Compound & Symmetry & Method & Result \\
\hline
Sc3CuZn3 & Imm2 & r²SCAN & nearest neighbours (Cu–Zn) 2.40 Å; nearest neighbours (Zn–Zn) 2.53 Å; nearest neighbours (Sc–Cu) 2.76 Å; nearest neighbours (Sc–Zn) 2.83 Å \\
Ag2ZnGa & Imm2 & r²SCAN & nearest neighbours (Ag–Ga) 2.75 Å; nearest neighbours (Ag–Zn) 2.75 Å \\
Ba2SrAs & R3m & r2SCAN+rVV10 & nearest neighbours (Ba–As) 3.21 Å; nearest neighbours (Sr–Sr) 4.65 Å \\
BaSi2P2 & P4_2mc & r²SCAN & nearest neighbours (Si–P) 2.25 Å; nearest neighbours (Ba–P) 3.32 Å \\
SrPt2InSn & P21/m & r²SCAN & nearest neighbours (Pt–In) 2.68 Å; nearest neighbours (Pt–Sn) 2.68 Å; nearest neighbours (Sr–Pt) 3.08 Å \\
Pt5SnP & P4/mmm & r²SCAN & nearest neighbours (Pt–P) 2.44 Å; nearest neighbours (Pt–Sn) 2.80 Å \\
MnRh3Ge2 & P63/mmc & r²SCAN & nearest neighbours (Rh–Ge) 2.45 Å; nearest neighbours (Mn–Rh) 2.80 Å \\
LaPt2In2 & P2_1/m & r²SCAN & nearest neighbours (Pt–In) 2.74 Å; nearest neighbours (La–Pt) 2.88 Å \\
CeScS3 & Cmcm & r²SCAN & nearest neighbours (Sc–S) 2.51 Å; nearest neighbours (Ce–S) 2.81 Å \\
TlPt(SO4)2 & C2/m & r²SCAN & nearest neighbours (S–O) 1.45 Å; nearest neighbours (Pt–O) 2.03 Å; nearest neighbours (Tl–O) 2.96 Å \\
C9H9BN6O3 & P6_3/m & r2SCAN+rVV10 & nearest neighbours (H–O) 0.99 Å; nearest neighbours (C–H) 1.08 Å; nearest neighbours (C–N) 1.30 Å; nearest neighbours (B–O) 1.37 Å \\
Sc2Ti2Ge2C & I4/mmm & r²SCAN & nearest neighbours (Ti–C) 2.05 Å; nearest neighbours (Sc–C) 2.32 Å; nearest neighbours (Ti–Ge) 2.80 Å \\
LiCa2NpSe4 & P2/m & r2SCAN+rVV10 & nearest neighbours (Li–Se) 2.86 Å; nearest neighbours (Np–Se) 2.90 Å; nearest neighbours (Ca–Se) 2.92 Å \\
Pd8In2Sn & Immm & r²SCAN & nearest neighbours (Pd–In) 2.71 Å; nearest neighbours (Pd–Sn) 2.75 Å; nearest neighbours (Pd–Pd) 2.77 Å \\
SrY2Te4 & P2/m & r2SCAN+rVV10 & nearest neighbours (Y–Te) 3.03 Å; nearest neighbours (Sr–Te) 3.25 Å \\
PtCu2 & C2/m & r²SCAN & nearest neighbours (Pt–Cu) 2.56 Å; nearest neighbours (Cu–Cu) 2.59 Å \\